Computed values

With r²SCAN, we obtain for ZrTi3Si3Ge (Pm) a cell volume of 126.6 Å³ and a number of formula units Z of 1.
With MACE-MPA-0 (machine-learned potential), we obtain for titanium molybdenum cobalt silicide (TiMoCo2Si2) (Pmn21, no. 31) a conventional cell volume (Z = 2) of 151.7 Å³ and a volume per atom of 12.65 Å³.
With PET-OMat-S (machine-learned potential), we obtain for the Ru-Ni compound RuNi (R-3m, no. 166) a unit-cell volume (hexagonal axes) of 74.77 Å³ and a number of atoms in the cell of 6.
Calculations on Lu2GeO2 (I4/mmm) with GGA-PBEsol yield a conventional cell volume (10 atoms) of 173.0 Å³ and a volume per atom of 17.30 Å³.
Calculations on BaMgAg (P4/nmm) with r²SCAN+rVV10 yield a cell volume of 185.9 Å³ and a number of formula units Z of 2.
With SevenNet-l3i5 (machine-learned potential), we obtain for F1 O4 Ta1 Zr1 (P2221, no. 17) a conventional cell volume (14 atoms) of 192.2 Å³.
Calculations on chlorotrifluoromethane (CClF3) (Cmc21, no. 36) with r²SCAN+D3(BJ) yield a unit cell volume (Z = 4) of 320.1 Å³ and a volume per atom of 16.01 Å³.
With r²SCAN+rVV10, we obtain for Sb2 Si2 Te1 (P2/c, no. 13) a unit cell volume (Z = 4) of 580.4 Å³ and a volume per atom of 29.02 Å³.
Calculations on silver bifluoride (AgHF2) (R-3m, no. 166) with PET-MAD-S 1.6 (machine-learned potential) yield a cell volume V (hexagonal axes) of 166.1 Å³, a number of atoms in the cell of 12 and a volume per atom of 13.85 Å³.
With r²SCAN+rVV10, we obtain for scandium magnesium platinum phosphide (Sc3MgPtP5) (P3m1, no. 156) a unit cell volume of 1439 Å³, a number of atoms in the cell of 80 and a volume per atom of 17.99 Å³.
Calculations on NiAs-type niobium monosulfide with r²SCAN+D3(BJ)-ATM yield a unit cell volume of 61.80 Å³, a number of formula units Z of 2 and a volume per atom of 15.45 Å³.
Calculations on fluorite-type SiO2 (Fm-3m) with r²SCAN yield a unit cell volume (Z = 4) of 93.04 Å³.